At the optB86b-vdW level, Ta₄RhSi (I422) shows a unit cell volume of 198.9 Å³, a number of atoms in the cell of 12 and a volume per atom of 16.57 Å³.
At the SevenNet-l3i5 (machine-learned potential) level, GeSi₃ (Cm) shows a unit cell volume of 508.4 Å³, a number of formula units Z of 6 and a volume per atom of 21.18 Å³.
According to DFT (PBEsol), TlAu₇O₄ (C2/m) has a unit cell volume of 442.5 Å³ and a number of formula units Z of 2.
According to PET-OMAD-S+D3(BJ) (machine-learned potential), LiMgZrAu (F-43m) has a unit cell volume (16 atoms) of 267.3 Å³.
At the DFT-LDA level, ordered Sc₀.₅Al₀.₅N (I4₁/amd) shows a unit cell volume of 154.7 Å³, a number of atoms in the cell of 16 and a volume per atom of 9.670 Å³.
According to WC, rock-salt ScN (Fm3̄m) has a unit cell volume of 89.67 Å³ and a number of atoms in the cell of 8.
According to DFT (PBE), Cu2MnAl Heusler alloy (Fm-3m) has a unit cell volume of 208.6 Å³, a number of atoms in the cell of 16 and a volume per atom of 13.04 Å³.
According to DFT (PBEsol), ordered Rb₀.₅K₀.₅NaSe₀.₅S₀.₅ (Imm2) has a unit cell volume of 669.4 Å³ and a number of atoms in the cell of 24.
At the DFT (r2SCAN) level, NaCuPd₂O₆ (Cmmm) shows a unit cell volume of 218.0 Å³ and a number of formula units Z of 2.
At the MACE-MPA-0 (machine-learned potential) level, CuNbO₃ (P2₁/c) shows a unit cell volume of 233.0 Å³, a number of atoms in the cell of 20 and a volume per atom of 11.65 Å³.
According to MACE-MPA-0 (machine-learned potential), Co₂Cu (I4/mmm) has a unit cell volume of 68.02 Å³ and a number of atoms in the cell of 6.
According to HSE06+D3(BJ), C4H3Cl2NS (P21/c) has a unit cell volume of 637.2 Å³, a number of formula units Z of 4 and a volume per atom of 14.48 Å³.
At the SCAN level, Li₂YLuS₄ (I4̄m2) shows a unit cell volume (16 atoms) of 318.2 Å³ and a volume per atom of 19.89 Å³.
According to DFT-LDA, ZrAuGa (P6₃mc) has a unit cell volume (6 atoms) of 106.3 Å³.
According to DFT (r2SCAN), Rb₃RhO₃ (Cmcm) has a unit cell volume of 617.4 Å³ and a number of formula units Z of 4.
According to r2SCAN+rVV10, ZnAlPO (Pca2₁) has a unit cell volume (16 atoms) of 244.5 Å³ and a volume per atom of 15.28 Å³.
At the DFT (r2SCAN) level, Ba₂MgC₆O₆N₆ (R3̄) shows a unit cell volume (hexagonal axes, 63 atoms) of 716.3 Å³.
At the DFT (r2SCAN) level, Be₃WN₄ (I4̄2m) shows a unit cell volume (Z = 2) of 142.7 Å³ and a volume per atom of 8.920 Å³.
At the DFT (r2SCAN) level, NaMgRu2P2 (P4mm) shows a unit cell volume (6 atoms) of 97.98 Å³.
According to SCAN, TiHfCAs (P6̄m2) has a unit cell volume (8 atoms) of 114.7 Å³ and a volume per atom of 14.34 Å³.
At the vdW-DF-cx level, litharge (PbO) shows a unit cell volume (Z = 2) of 79.36 Å³.
At the DFT (PBEsol) level, Y3MnAl3SiGe (P-6) shows a unit cell volume (9 atoms) of 169.8 Å³.
According to DFT (PBEsol), TaRhCu₃Ni (R3m) has a unit cell volume (hexagonal axes, 18 atoms) of 220.8 Å³.
At the PBE+D3(BJ) level, ordered In₀.₅Ga₀.₅S₀.₅Se₀.₅ (P3m1) shows a unit cell volume of 202.9 Å³, a number of atoms in the cell of 8 and a volume per atom of 25.36 Å³.
According to hybrid DFT (HSE06), Cd₅STeSe₃ (P1) has a unit cell volume of 293.9 Å³, a number of formula units Z of 1 and a volume per atom of 29.39 Å³.
At the r2SCAN+rVV10 level, TlBaI₃ (Pnma) shows a unit cell volume (20 atoms) of 845.4 Å³ and a volume per atom of 42.27 Å³.
At the MACE-MPA-0+D3(BJ) (machine-learned potential) level, CdAlBiS (R3m) shows a unit cell volume (hexagonal axes) of 337.8 Å³ and a number of atoms in the cell of 12.
According to DFT (r2SCAN), Ru4Zn2Si3 (P4/mmm) has a unit cell volume (18 atoms) of 229.5 Å³.
According to SevenNet-0 (machine-learned potential), WMoO₆ (P4/mmm) has a unit cell volume of 114.7 Å³ and a number of formula units Z of 1.
At the PBEsol0+SOC level, RbTlIn₂I₂Cl₂ (P2/m) shows a unit cell volume of 309.6 Å³ and a number of formula units Z of 1.
At the DFT (r2SCAN) level, ScNi₄Zn (F4̄3m) shows a unit cell volume (Z = 4) of 299.9 Å³.
At the vdW-DF-cx level, YOBr (P4/nmm) (remark: doubtful: it relaxed to a cell whose proportions differ from the given one's by over 8%) shows a unit cell volume of 116.3 Å³, a number of formula units Z of 2 and a volume per atom of 19.38 Å³.